formula  space group  system  method  remark  result
Bi₃Ba₄NaO₁₂  Im-3m  electrons  HSE06 + SOC  -  thermopower at 900 K for a doping level of 1e+18 cm⁻³ -498 μV/K; thermopower at 900 K for a doping level of 1e+19 cm⁻³ -303 μV/K; thermopower at 900 K for a doping level of 1e+20 cm⁻³ -130 μV/K
NbCu₃Te₃Se  R3m  holes  r2SCAN + SOC  The undoped crystal's own electrons and holes change the coefficient by 10 μV/K or more up to 10¹⁸ per cm³ at 900 K, and the second set's often at heavier doping and lower temperature too. Those values hang on the gap, and on giving electrons and holes the same relaxation time. r2SCAN usually makes a gap too narrow. HSE06 gives these bands a gap of 1.40 eV  thermopower at 900 K for a doping level of 1e+18 cm⁻³ 527 μV/K; thermopower at 900 K for a doping level of 1e+19 cm⁻³ 399 μV/K; thermopower at 900 K for a doping level of 1e+20 cm⁻³ 229 μV/K; thermopower at 900 K for a doping level of 1e+21 cm⁻³ 124 μV/K